Simulation summary

r2SCAN+rVV10 with HSE06 band edges predicts that KCuO2(110) deposited on Ge(110) has a valence band offset ΔE_v (positive if lower in Ge) of -2.31 eV and a conduction band offset ΔE_c (positive if lower in Ge) of -0.0335 eV.
DFT (r2SCAN) predicts that Al4Au4Ba (space group P42/nmc, no. 137) has a principal EFG component V_zz at the Ba site of -6.91 ×10²¹ V/m², a η_Q(Ba) of 0.00, a Ba NQCC (absolute value) of 39.4 MHz, a highest ν_NQR(Ba) of 19.7 MHz, a principal EFG component V_zz at the Al site of 0.83 ×10²¹ V/m² and a η_Q(Al) of 0.14.
r2SCAN+rVV10 gives Cr2PtO8 (space group C2/m, no. 12) a vibrational Helmholtz energy A_vib at 50 K of 81 meV per atom, a vibrational Helmholtz energy A_vib at 100 K of 79 meV per atom, a vibrational Helmholtz energy A_vib at 200 K of 70 meV per atom, a vibrational Helmholtz energy A_vib at 298 K of 55 meV per atom, a vibrational Helmholtz energy A_vib at 600 K of -26 meV per atom and a vibrational Helmholtz energy A_vib at 1000 K of -187 meV per atom.
DFT (r2SCAN) predicts that Mg4Pd3Sn8 (space group P-4m2) has a D(E_F) of 0.43 per eV per atom.